Calculations on Cu₂HgF₄ (C2/c) with r2SCAN yield a Cu 3d partial density of states at the Fermi level per eV per Cu atom of 0.65, a Hg 5d partial density of states at the Fermi level per eV per Hg atom of 0.006 and a F 2p partial density of states at the Fermi level per eV per F atom of 0.072. Calculations on La5Y11O24 (P1) with r2SCAN yield an optical dielectric constant of 3.85, an ionic dielectric constant ε_ion of 10.6, a refractive index n of 1.96, an optical anisotropy Δn of 0.006, a below-gap reflectance of 0.106 and a high-frequency polarizability α∞ of 74.4 Å³ per formula unit.